Computed values

When NaBS2 (space group R-3c) is calculated with r2SCAN, the mean on-site interatomic force constant (IFC) for Na is 20 N/m, the mean on-site interatomic force constant (IFC) for B is 322 N/m and the mean on-site interatomic force constant (IFC) for S is 201 N/m.